{"formula": "K2Na2W3MoO12", "sg": "Amm2", "xc": "r2SCAN+U", "total magnetic moment per atom [Bohr magnetons per atom]": 0.13}
{"formula": "Hf3S5", "sg": "P2_1", "xc": "r2SCAN+rVV10", "total magnetic moment per atom [Bohr magnetons per atom]": 0.00}
{"formula": "Mn3Cr2Sb(PO4)6", "sg": "P1", "xc": "r2SCAN+U", "total magnetic moment per atom [Bohr magnetons per atom]": 0.00}
{"formula": "Cs3ZnF6", "sg": "C2/m", "xc": "r²SCAN", "total magnetic moment per atom [Bohr magnetons per atom]": 0.10}